Computed values

Task: estimate the HSE06 + spin-orbit coupling result for conduction electrons in Ca<sub>2</sub>HfZrN<sub>4</sub> (P2/m, #10).
Answer: Seebeck coefficient α for a doping density of 1e+18/cm³ at 900 K -616 uV/K, Seebeck coefficient α for a doping density of 1e+19/cm³ at 900 K -419 uV/K, Seebeck coefficient α for a doping density of 1e+20/cm³ at 900 K -227 uV/K and Seebeck coefficient α for a doping density of 1e+21/cm³ at 900 K -79 uV/K

Task: estimate the r2SCAN result for Sc<sub>2</sub>ZrRh<sub>5</sub>Si<sub>2</sub> (P4/mbm, #127).
Answer: absorptive part of the interband relative permittivity at 0.5 eV 42, absorptive part of the interband relative permittivity at 0.75 eV 37, absorptive part of the interband relative permittivity at 1 eV 28, absorptive part of the interband relative permittivity at 1.25 eV 23, absorptive part of the interband relative permittivity at 1.5 eV 17 and absorptive part of the interband relative permittivity at 2 eV 15

Q: What does r²SCAN + spin-orbit coupling give for Cd3SiO5 (P4/nmm)?
A: The intrinsic electrical conductivity in the a direction divided by the relaxation time at 900 K is 0.00080 ×10¹⁸ per Ω m s and the σ<sub>cc</sub>/τ at zero doping and T = 900 K is 0.00081 ×10¹⁸ per Ω m s.

Task: estimate the r²SCAN with HSE06 band edges result for IrMn deposited on a-SiO<sub>2</sub> (remark: a learned potential made the glass; doubtful).
Answer: Φ<sub>Bp</sub> 4.588 eV

Q: What does HSE06 give for CsNa2PS4 (I-42m)?
A: The computed electronic band gap is 3.79 eV.

Q: What does PBEsol give for In<sub>2</sub>AlP<sub>2</sub>As (P3m1, #156)?
A: The formation energy is -0.28 eV/atom.

Task: estimate the r2SCAN result for Ni<sub>5</sub>Pt<sub>2</sub>Cu<sub>2</sub> (C2/m, #12).
Answer: n(Ni 3d) per atom summed over filled states 8.8, occupied Ni 3d band center relative to the Fermi level -2.11 eV, n(Pt 5d) per atom summed over filled states 9.1, occupied Pt 5d band center relative to the Fermi level -3.82 eV, n(Cu 3d) per atom summed over filled states 9.7 and occupied Cu 3d band center relative to the Fermi level -2.88 eV

Task: estimate the r²SCAN+rVV10 result for PrNpO<sub>2</sub>I<sub>2</sub> (P4mm, #99).
Answer: n(O 2p) per atom summed over filled states 4.8, mean energy of the filled oxygen 2p states measured from the valence band edge -4.84 eV, n(I 5p) per atom summed over filled states 5.3 and mean energy of the filled iodine 5p states measured from the valence band edge -3.66 eV

Task: estimate the r²SCAN+U result for cubic Co<sub>3</sub>O<sub>4</sub>.
Answer: net magnetic moment μ 0.00 μ_B/atom

Q: What does r2SCAN give for Ca<sub>2</sub>YHfP<sub>4</sub> (P2/m, #10)?
A: The ρλ figure of merit along the worst transport axis is 45.1 ×10⁻¹⁶ Ω m².

Q: What does r2SCAN give for Ta<sub>5</sub>Mo<sub>4</sub>Cr (P4/mmm, #123)?
A: The G is 77.4 GPa, the elastic modulus (E) is 208 GPa, the Poisson coefficient is 0.34, the mass per unit volume is 13.6 g/cm3, the modulus of hydrostatic compression is 223 GPa and the Ranganathan–Ostoja-Starzewski anisotropy index is 0.52.

Task: estimate the r2SCAN result for Ti<sub>4</sub>Pt<sub>2</sub>O (Fd-3m, #227).
Answer: n(Ti 3d) per atom summed over filled states 2.8, occupied Ti 3d band center relative to the Fermi level -2.38 eV, n(Pt 5d) per atom summed over filled states 8.8, occupied Pt 5d band center relative to the Fermi level -4.49 eV, n(O 2p) per atom summed over filled states 4.9 and occupied O 2p band center relative to the Fermi level -7.22 eV

Task: estimate the PET-OMat-S (machine-learned potential) result for Mg<sub>2</sub>RhAl (P6<sub>3</sub>/mmc, #194).
Answer: single-crystal elastic constant C44 46.10 GPa, VRH Poisson's ratio 0.302, longitudinal sound velocity v<sub>l</sub> (polycrystalline) 5.655 km/s, shear sound speed (polycrystalline) 3.014 km/s and Debye temperature Θ<sub>D</sub> from the average sound velocity 384.1 K

Q: What does HSE06 give for Nd<sub>2</sub>MnIr<sub>4</sub>As<sub>3</sub> (P-4m2, #115)?
A: The net magnetic moment μ is 1.04 μ_B/atom.

Task: estimate the r2SCAN result for SrGeV<sub>2</sub>O<sub>8</sub> (P-3, #147).
Answer: m*<sub>DOS</sub> (electrons) 5.7 m₀, effective density of states in the conduction band at 300 K 3.4e+20 cm^-3, splitting between the lowest and second-lowest conduction bands 0.26 eV, effective hole mass 3.1 m₀, density of states effective mass of holes 9.1 m₀ and VB effective density of states at 300 K 6.8e+20 cm^-3

Task: estimate the r²SCAN+rVV10 result for tungsten disilicide (001)/lutetium oxide (100) (remark: this method failed a lab check: work of separation).
Answer: separation work 1.62 J/m2

Q: What does HSE06 give for CsHgRhF<sub>6</sub> (P312, #149)?
A: The computed electronic band gap is 3.57 eV.

Task: estimate the LDA result for antiperovskite Sr<sub>3</sub>NSb (Pm-3m, #221).
Answer: volume per atom 26.1 Å³ per atom

Task: estimate the r2SCAN result for Ba<sub>3</sub>Rh<sub>2</sub>Sn<sub>4</sub> (C2/m, #12).
Answer: small-sphere absorption in water over the 400–700 nm range 18 μm²/μm³ and small-sphere absorption in water over the 700–1350 nm range 7.1 μm²/μm³

Task: estimate the HSE06 result for HfSn<sub>2</sub>O<sub>4</sub> (P4<sub>2</sub>/mbc, #135).
Answer: computed electronic band gap 2.57 eV

Task: estimate the r²SCAN+rVV10 result for CaIn2Sb2 (R-3m).
Answer: n(In 5s) per atom summed over filled states 1.1, occupied In 5s band center relative to the Fermi level -6.38 eV, n(In 5p) per atom summed over filled states 1.8, n(Sb 5s) per atom summed over filled states 1.6, occupied Sb 5s band center relative to the Fermi level -9.88 eV and n(Sb 5p) per atom summed over filled states 4.0

Task: estimate the r2SCAN result for Cu8AgAl4 (Pmm2).
Answer: small-sphere absorption in water over the 400–700 nm range 15 μm²/μm³ and small-sphere absorption in water over the 700–1350 nm range 3.6 μm²/μm³

Task: estimate the r²SCAN+rVV10 result for K<sub>2</sub>Na<sub>2</sub>HgSb<sub>2</sub> (R-3m, #166).
Answer: mean Bader effective charge Q<sub>B</sub> of K 0.74 e, mean Bader effective charge Q<sub>B</sub> of Na 0.81 e, mean Bader effective charge Q<sub>B</sub> of Hg -0.45 e and mean Bader effective charge Q<sub>B</sub> of Sb -1.33 e

Task: estimate the r²SCAN+rVV10 result for Ti<sub>2</sub>Te<sub>3</sub>Se (Pm, #6) (remark: metallic, and in good metals electrons carry most of the heat).
Answer: Pugh's ratio B/G 1.48, longitudinal speed of sound 3.11 km/s, speed of sound (transverse waves) 1.86 km/s, average sound velocity 2.05 km/s, Debye temperature θ<sub>D</sub> 206 K and minimum lattice contribution to the thermal conductivity 0.43 W/(m·K)